Within r²SCAN, monoclinic Ce2AgP2N (C2/m) is found to have a plasma frequency of 0.32 eV, a rms Fermi velocity of 0.26 ×10⁵ m/s, a resistivity times mean free path of 139 ×10⁻¹⁶ Ω m², a lowest plasma frequency of 0.22 eV, a highest plasma frequency of 0.43 eV and a resistivity times mean free path along best axis of 87.0 ×10⁻¹⁶ Ω m².

Within r²SCAN, tetragonal ScMo2B2 (P4/mbm) is found to have a plasma frequency of 4.09 eV, a rms Fermi velocity of 4.74 ×10⁵ m/s, a resistivity times mean free path of 14.8 ×10⁻¹⁶ Ω m², a lowest plasma frequency of 3.55 eV, a highest plasma frequency of 5.01 eV and a resistivity times mean free path along best axis of 10.7 ×10⁻¹⁶ Ω m².